First-principles data

HSE06 predicts that a (100) slab of strontium thiocyanate (#15) (terminated by S over C, from the bulk band edges) has a surface electron affinity of 2.31 eV.
r2SCAN gives a (1$\bar{1}$0) slab of AuSc$_3$O$_6$ (#2) (terminated by half a plane of O over O, from the bulk band edges) a surface electron affinity of 4.94 eV.